Calculated properties

According to r²SCAN, Sc4Co2Rh (R-3m) has an energy above hull of 110 meV/atom, a cohesive energy of 4.80 eV/atom, a states at Fermi level of 0.34 per eV per atom, an unenhanced Sommerfeld coefficient of 5.60 mJ/(mol K²) and a density of 5.41 g/cm³.